1. Sc4BBi2 (space group I4/mmm): r2SCAN meta-GGA stiffness matrix element C11 157 GPa, stiffness matrix element C12 22.7 GPa, stiffness matrix element C13 25.5 GPa, stiffness matrix element C33 161 GPa, stiffness matrix element C44 23.6 GPa, stiffness matrix element C66 43.8 GPa
2. ZrMnSb2 (space group P-3m1): r2SCAN meta-GGA stiffness matrix element C11 107 GPa, stiffness matrix element C12 43.8 GPa, stiffness matrix element C13 49.7 GPa, stiffness matrix element C33 124 GPa, stiffness matrix element C44 71.4 GPa, stiffness matrix element C14 -2.6 GPa
3. C17H20O (space group Cc): r2SCAN+rVV10 stiffness matrix element C44 5.1 GPa, stiffness matrix element C55 5.1 GPa, stiffness matrix element C66 9.7 GPa, stiffness matrix element C15 1.5 GPa, stiffness matrix element C25 -1.4 GPa, stiffness matrix element C35 -0.7 GPa
4. MnNi6Ir2 (space group P-1): r2SCAN meta-GGA stiffness matrix element C44 113 GPa, stiffness matrix element C55 98.0 GPa, stiffness matrix element C66 115 GPa, stiffness matrix element C14 10.7 GPa, stiffness matrix element C15 31.3 GPa, stiffness matrix element C16 -17.5 GPa
5. Ru2ZnSb (space group Fm-3m): r2SCAN meta-GGA stiffness matrix element C11 352 GPa, stiffness matrix element C12 140 GPa, stiffness matrix element C44 96.8 GPa
6. Co3Se4 (space group C2/m): r2SCAN meta-GGA stiffness matrix element C46 -15.2 GPa
7. Y2ZnGa (space group P4/mmm): r2SCAN meta-GGA stiffness matrix element C11 104 GPa, stiffness matrix element C12 49.3 GPa, stiffness matrix element C13 50.4 GPa, stiffness matrix element C33 110 GPa, stiffness matrix element C44 58.7 GPa, stiffness matrix element C66 56.2 GPa
8. Y4NiRh3 (space group Pmmm): r2SCAN meta-GGA stiffness matrix element C11 161 GPa, stiffness matrix element C12 85.4 GPa, stiffness matrix element C13 84.0 GPa, stiffness matrix element C22 157 GPa, stiffness matrix element C23 80.8 GPa, stiffness matrix element C33 158 GPa
9. Heusler Co2ZrSn: r2SCAN meta-GGA stiffness matrix element C11 255 GPa, stiffness matrix element C12 116 GPa, stiffness matrix element C44 102 GPa
10. MnIr5Al4 (space group P4/mmm): r2SCAN meta-GGA stiffness matrix element C11 408 GPa, stiffness matrix element C12 165 GPa, stiffness matrix element C13 162 GPa, stiffness matrix element C33 393 GPa, stiffness matrix element C44 144 GPa, stiffness matrix element C66 144 GPa
11. TiTeSe4 (space group P2/m): r2SCAN+rVV10 stiffness matrix element C44 44.6 GPa, stiffness matrix element C55 12.8 GPa, stiffness matrix element C66 10.3 GPa, stiffness matrix element C15 -0.4 GPa, stiffness matrix element C25 -5.2 GPa, stiffness matrix element C35 3.4 GPa
12. Bi6MnTe10 (space group R-3m): r2SCAN+rVV10 stiffness matrix element C11 70.2 GPa, stiffness matrix element C12 21.4 GPa, stiffness matrix element C13 19.4 GPa, stiffness matrix element C33 34.8 GPa, stiffness matrix element C44 19.5 GPa, stiffness matrix element C14 -8.6 GPa
13. TiNi5Ge (space group P4/mmm): r2SCAN meta-GGA stiffness matrix element C11 266 GPa, stiffness matrix element C12 148 GPa, stiffness matrix element C13 154 GPa, stiffness matrix element C33 256 GPa, stiffness matrix element C44 104 GPa, stiffness matrix element C66 99.7 GPa
14. MoRh2 (space group Cmcm): r2SCAN meta-GGA stiffness matrix element C11 482 GPa, stiffness matrix element C12 195 GPa, stiffness matrix element C13 177 GPa, stiffness matrix element C22 505 GPa, stiffness matrix element C23 178 GPa, stiffness matrix element C33 547 GPa
15. CrAsSe (space group Pca21): r2SCAN meta-GGA stiffness matrix element C11 188 GPa, stiffness matrix element C12 40.4 GPa, stiffness matrix element C13 41.0 GPa, stiffness matrix element C22 189 GPa, stiffness matrix element C23 39.8 GPa, stiffness matrix element C33 188 GPa
16. Ti2SiN (space group P63/mmc): r2SCAN meta-GGA stiffness matrix element C11 309 GPa, stiffness matrix element C12 107 GPa, stiffness matrix element C13 137 GPa, stiffness matrix element C33 375 GPa, stiffness matrix element C44 161 GPa
17. V6MoRu (space group Amm2): r2SCAN meta-GGA stiffness matrix element C11 293 GPa, stiffness matrix element C12 205 GPa, stiffness matrix element C13 159 GPa, stiffness matrix element C22 333 GPa, stiffness matrix element C23 156 GPa, stiffness matrix element C33 355 GPa
18. CsCuNpS3 (space group Cmcm): r2SCAN+rVV10 stiffness matrix element C11 93.1 GPa, stiffness matrix element C12 20.7 GPa, stiffness matrix element C13 14.8 GPa, stiffness matrix element C22 47.7 GPa, stiffness matrix element C23 19.7 GPa, stiffness matrix element C33 125 GPa
19. NaAgMnTe2 (space group P3m1): r2SCAN+rVV10 stiffness matrix element C11 57.4 GPa, stiffness matrix element C12 27.7 GPa, stiffness matrix element C13 19.0 GPa, stiffness matrix element C33 45.3 GPa, stiffness matrix element C44 12.2 GPa, stiffness matrix element C14 2.6 GPa
20. C22H28N6O8Zn (space group P-1): r2SCAN+rVV10 stiffness matrix element C11 27.4 GPa, stiffness matrix element C12 14.1 GPa, stiffness matrix element C13 31.6 GPa, stiffness matrix element C22 30.1 GPa, stiffness matrix element C23 13.6 GPa, stiffness matrix element C33 92.4 GPa
21. Sc6TeSe5 (space group C2/m): r2SCAN meta-GGA stiffness matrix element C44 62.4 GPa, stiffness matrix element C55 63.2 GPa, stiffness matrix element C66 39.8 GPa, stiffness matrix element C15 -27.2 GPa, stiffness matrix element C25 27.0 GPa, stiffness matrix element C35 0.4 GPa
22. La3TaO7 (space group Cmmm): r2SCAN meta-GGA stiffness matrix element C11 196 GPa, stiffness matrix element C12 83.1 GPa, stiffness matrix element C13 95.3 GPa, stiffness matrix element C22 226 GPa, stiffness matrix element C23 129 GPa, stiffness matrix element C33 362 GPa
23. CrTiO4 (space group P2/c): r2SCAN+U stiffness matrix element C11 331 GPa, stiffness matrix element C12 189 GPa, stiffness matrix element C13 184 GPa, stiffness matrix element C22 375 GPa, stiffness matrix element C23 151 GPa, stiffness matrix element C33 413 GPa
24. SrInGa (space group C2/m): r2SCAN meta-GGA stiffness matrix element C11 82.5 GPa, stiffness matrix element C12 21.4 GPa, stiffness matrix element C13 18.3 GPa, stiffness matrix element C22 78.4 GPa, stiffness matrix element C23 32.6 GPa, stiffness matrix element C33 81.7 GPa